1. triclinic C4H13NO6P2Zn (P-1, #2): r2SCAN+rVV10 effective electron mass at 25° to the a* axis 0.68 m0, effective mass of electrons at an angle of 7° to [10−1] 0.89 m0, electron effective mass m_e* (4° off the b-axis) 6.4 m0
2. tetragonal Mg6 Mn1 O8 Zn1 (P4/mmm, #123): r2SCAN+U shifted to the HSE06 gap long-wavelength refractive index 1.80, electronic dielectric constant 3.24, 589 nm refractive index 1.83, zero-frequency electronic birefringence Δn(0) 0.001, optical birefringence at 589 nm 0.002, Abbe number V_d 44
3. cubic Al1 Mo2 Ti1 (F-43m, #216): DFT (r2SCAN) ⟨V_Bader⟩(Ti) 10.4 Å3, ⟨V_Bader⟩(Mo) 19.7 Å3, ⟨V_Bader⟩(Al) 12.3 Å3
4. tetragonal Al3 Mg1 Ru2 (P4/mmm, #123): HSEsol theoretical energy band gap 0.00 eV